r2SCAN predicts that Cu1 In4 Ir1 Sr2 [Amm2] (remark: metallic, and in good metals electrons carry most of the heat) has a Pugh's ratio B/G of 1.83, a v_l of 3.48 km/s, a v_t of 1.96 km/s, an average sound velocity of 2.18 km/s, a Debye temp. of 224 K and a minimal lattice thermal conductivity (k_min) of 0.49 W/mK.

r2SCAN gives pyrochlore Y2Hf2O7 [Fd-3m] a modulus of rigidity (G) of 103 GPa and a tensile modulus of 260 GPa.

r2SCAN+rVV10 predicts that Hf3 Mo2 Se9 Te1 [P3m1] (at 1 GPa) has a relative volume change of -2.674 %.

r2SCAN+U gives Na3Fe2SbO6 [C2/m] an average Na Bader charge of 0.87 e, an average Fe Bader charge of 1.42 e, an average Sb Bader charge of 2.96 e and an average O Bader charge of -1.40 e.

PBEsol predicts that Mn3FeB4 [Pm] has a room-temperature resistivity of 41 uOhm cm.

r2SCAN+rVV10 predicts that Cl6 Fr2 Hg1 Pd1 [I4/mmm] has a principal EFG component V_zz at the Fr site of -1.59 ×10²¹ V/m² and an asymmetry parameter η of the Fr EFG tensor of 0.00.

r2SCAN gives a dilute solid solution of tellurium in oP10-CrB4 (remark: it replaces B) an E_sol at the solubility limit of 7.62 eV and a change in volume on solute incorporation of 15.6 Å³ per solute atom.

r2SCAN+rVV10 gives TiAl (101) deposited on Ca-terminated CaZrO3 (010) (remark: this method failed a lab check: a work of adhesion's change between two substrates) an interfacial work of separation of 1.37 J m⁻², an interfacial work of adhesion (bounded above by 2γ of the metal) of 1.37 J m⁻² and a Young contact angle θ_Y of 109 degrees.

rVV10 gives a sheet of MgPbBr4 [P2/m] (1 layer) a valence band maximum below the vacuum level of 6.8 eV.

r2SCAN+rVV10 predicts that Hg3HfO2F6 [R-3m] has a distance between the nearest hafnium and fluorine atoms of 2.00 angstrom and a distance between the nearest mercury and oxygen atoms of 2.10 angstrom.

r2SCAN predicts that Cr1 Fe6 Ge1 [Pm-3] has a ΔE_f of 0.1 eV per atom.

r2SCAN+rVV10 predicts that Ba2 Nb1 S4 [I4/mmm] has a principal EFG component V_zz at the Ba site of -2.72 ×10²¹ V/m², an asymmetry parameter η of the Ba EFG tensor of 0.00, a Ba quadrupolar coupling magnitude of 15.5 MHz, a highest NQR transition frequency for Ba of 7.77 MHz, a principal EFG component V_zz at the Nb site of 2.18 ×10²¹ V/m² and an asymmetry parameter η of the Nb EFG tensor of 0.00.

r2SCAN+rVV10 predicts that the (10-12) facet of cinnabar-type HgTe (top layer Te, then Hg3Te) has an average surface stress (f_xx + f_yy)/2 (positive in tension) of 0.3 N/m.

r2SCAN predicts that Al2 Sc1 Zn1 [P4/mmm] has an elastic stiffness C11 of 180 GPa, an elastic stiffness C12 of 51.0 GPa, an elastic stiffness C13 of 44.2 GPa, an elastic stiffness C33 of 179 GPa, an elastic stiffness C44 of 83.8 GPa and an elastic stiffness C66 of 82.2 GPa.

r2SCAN with HSE06 band edges gives Ge_Ta in Ge1 O6 Ta2 [Cc] (Wyckoff position 4a at (0.16, 0.25, 0.37), chemical potentials most favourable to the defect) (remark: further charges may be stable) an E_form at the VBM (q = +1) of 1.25 eV, an E_form at the VBM (q = 0) of 1.44 eV and an E_form at the VBM (q = -1) of 2.46 eV.

r2SCAN+rVV10 predicts that Ag1 Pt2 Se3 [P-3m1] has a modulus of rigidity (G) of 26 GPa and a tensile modulus of 69 GPa.

r2SCAN+rVV10 predicts that CaPO3F·2H2O [P-1] has a one-dimensional r.m.s. amplitude of vibration of calcium atoms at 298 K of 0.100 angstrom, a one-dimensional r.m.s. amplitude of vibration of hydrogen atoms at 298 K of 0.181 angstrom, a one-dimensional r.m.s. amplitude of vibration of phosphorus atoms at 298 K of 0.096 angstrom, a one-dimensional r.m.s. amplitude of vibration of oxygen atoms at 298 K of 0.127 angstrom and a one-dimensional r.m.s. amplitude of vibration of fluorine atoms at 298 K of 0.146 angstrom.

r2SCAN+rVV10 predicts that S4 Sn3 Sr1 [Pm] has a maximum phonon frequency of 313 1/cm, a highest LO phonon frequency at Γ of 313 1/cm, a phonon band center of 150 1/cm, a θ_D (from mean phonon frequency) of 288 K, a width of the largest phonon bandgap of 0 1/cm and a vibrational energy at 0 K of 28.0 meV per atom.

HSE06 gives neutral He_i in Ba5 La1 O6 [C2/m] (36-atom simulation cell) an electronic DOS in a window of about ±0.4 eV centered on the Fermi energy of 0.173 states/eV per atom.

SG4 gives O2 Se1 Y4 [R-3m] an electronic DOS in a window of about ±0.2 eV centered on the Fermi energy of 0.541 states/eV per atom.

r2SCAN predicts that N1 Sc2 Ta2 [R-3m] has a ΔE_f of -0.6 eV per atom.

r2SCAN gives ZrFeRhAl [F-43m] (at 300 K) a phonon frequency below which 50% of the heat is carried of 103 1/cm and a phonon frequency below which 90% of the heat is carried of 212 1/cm.

PET-MAD-S 1.6 (machine-learned potential) predicts that Zr2PdBi3 [P-4m2] has a wavenumber of the lowest-lying optical phonon at the Brillouin zone centre (negative if imaginary) of 40.42 1/cm.

r2SCAN predicts that the (210) facet of As1 Co1 [Pnma] has a surface energy of 1.1 J m⁻².

r2SCAN gives Mo1 Pd4 Pt4 W1 [P2_1/m] (superlattice with 2/2 periodicity) a volume per atom of 15 Å³ per atom.

PBEsol predicts that neutral v_Ta in Ba3 O7 Ta2 [I4/mmm] (supercell size: 24 atoms, reference: pure elements) has a defect formation enthalpy ΔH_f of 4.8 eV.

PET-OMat-S (machine-learned potential) predicts that Sc3RuCu2 [P4/mmm] (remark: without LO-TO splitting) has a highest phonon wavenumber at q = 0 (without LO–TO splitting) of 288 1/cm.

r2SCAN with spin–orbit coupling predicts that Co1 Mn1 Ta1 Ti1 [P4mm] has a Co orbital magnetic moment (spin quantization axis along c) of 0.060 μB and a m_L(Co) with spins along the a direction of 0.058 μB.

r2SCAN+rVV10 with HSE06 band edges gives v_Si in In2 Li2 Se6 Si1 [Cc] (remark: further charges may be stable) a zero-phonon energy for hole capture at a centre of charge +1 of 1.26 eV, a reorganisation energy λ for hole capture by a centre of charge +1 of 1.53 eV, an average vibrational quantum for hole capture by a center of charge +1 of 9 meV, a Huang–Rhys factor S (lower bound, hole capture, q = +1) of 177.3 and a classical barrier ΔE_b for non-radiative hole capture in the +1 charge state of 0.01 eV.

N12-SX predicts that ZnHg3W2O8 [P1] has a calculated VBM–CBM gap of 3.0 eV.

r2SCAN+rVV10 predicts that Mo1 Nb1 S10 Ta3 [R3m] has a calculated E_g^SOC of 0.00 eV.

Boltzmann equation in r2SCAN+rVV10, with N's mass set to 56 predicts that N2 Nb3 [R-3c] (temperature: 300, mass of: N, mass: 56.0) (remark: without scattering by electrons; metallic, and in good metals electrons carry most of the heat; the lattice part leaves out scattering by electrons, so may be too high) has a phonon thermal conductivity along the b axis at T = 300 K from r²SCAN Boltzmann transport calculations with the mass of one atomic species modified of 29.04 W/mK and a c-axis lattice thermal conductivity at 300 K from the Boltzmann transport equation in r2SCAN with the atomic mass of one element altered of 32.51 W/mK.